Calculated properties

| formula | space group | method | remark | result |
|---|---|---|---|---|
| AlRu2Sc2 | Immm, #71 | PBEsol | - | unit cell volume (10 atoms) 172.0 Å³ |
| SnSTe | I212121 | PBEsol+D3 | doubtful: it relaxed to a cell whose proportions differ from the given one's by over 8% | unit cell volume 370.4 Å³; number of atoms in the cell 12 |
| ZnPd3Sr2Ge4 | P-4m2, #115 | PBEsol | - | unit cell volume 193.8 Å³; number of atoms in the cell 10; volume per atom 19.38 Å³ |
| CuMg3O4 | Cmmm, #65 | PBEsol | - | unit cell volume 149.9 Å³; number of atoms in the cell 16 |